Calculated properties

crystal  symmetry  functional  result
Be4 O7 Te1  P6₃mc  DFT-r2SCAN  unit-cell volume 217.9 Å³; number of formula units Z 2
C3 Ge3 Pb1 Si5  P3m1  DFT-PBEsol  unit-cell volume 202.4 Å³; number of formula units Z 1
Al1 Ba1 Ge1 H1  P3m1  DFT-PBEsol  unit-cell volume 82.60 Å³; number of formula units Z 1
PGaO2S  P4mm  rVV10  unit-cell volume (Z = 1) 71.49 Å³
Ge7 Se6 Te1  C2/m  MACE-MPA-0 (machine-learned potential)  unit-cell volume (Z = 2) 651.3 Å³
B4As3P  Cm  DFT-r2SCAN  unit-cell volume 210.4 Å³; number of atoms in the cell 16; volume per atom 13.15 Å³
As1 K4 Na2 P1  P-6m2  DFT-PBEsol  unit-cell volume 246.0 Å³; number of atoms in the cell 8
MnBi (manganese bismuthide)  P6₃/mmc  AM05  unit-cell volume 87.45 Å³; number of formula units Z 2
tetragonal germanium monoarsenide  -  r²SCAN+rVV10  unit-cell volume (Z = 2) 80.44 Å³
Co1 Ni5  P-62m  DFT-r2SCAN  unit-cell volume (Z = 1) 63.20 Å³
Ir1 Os1 Ta1 Zr1  Pmmm  DFT-PBE  unit-cell volume 349.4 Å³; number of atoms in the cell 20; volume per atom 17.47 Å³
MgIn2  P4/nmm  r²SCAN+rVV10  unit-cell volume 144.7 Å³; number of formula units Z 2; volume per atom 24.11 Å³
LiSrI3  P3m1  r²SCAN+rVV10  unit-cell volume (5 atoms) 201.1 Å³
Ge1 K2 Te4  P2₁/c  r²SCAN+rVV10  unit-cell volume 1031 Å³; number of atoms in the cell 28; volume per atom 36.82 Å³
Sr₂CuWO₆ (strontium copper tungstate)  Fm-3m  DFT (LDA)  unit-cell volume 477.3 Å³; number of formula units Z 4
Ag1 B2 Cu1 Se4  I-4  DFT-r2SCAN  unit-cell volume 289.1 Å³; number of formula units Z 2
Bi4 Hg1 In4 Se1  R3m  DFT-PBEsol  unit-cell volume (hexagonal axes) 1086 Å³; number of formula units Z 3
AgBiAsI  R3m  PBE+D3(BJ)  unit-cell volume (hexagonal axes) 330.2 Å³; number of formula units Z 3
Cr3Pd  Pm-3n  DFT-PBEsol  unit-cell volume 96.99 Å³; number of atoms in the cell 8
BaGa₂O₄ (barium gallate)  P2₁  vdW-DF2  unit-cell volume (Z = 4) 478.4 Å³
AgTaO₃ (silver tantalate)  R-3c  DFT-PBEsol  unit-cell volume (hexagonal axes, Z = 6) 358.5 Å³; volume per atom 11.95 Å³
Co5 Ga1  C2/m  DFT-r2SCAN  unit-cell volume (Z = 2) 135.5 Å³
Ga3 Pd1 Zr2  P6₃/mmc  DFT-r2SCAN  unit-cell volume 203.6 Å³; number of atoms in the cell 12; volume per atom 16.97 Å³
C3 Li2 Sn2  R3m  DFT-PBEsol  unit-cell volume (hexagonal axes) 291.2 Å³; number of atoms in the cell 21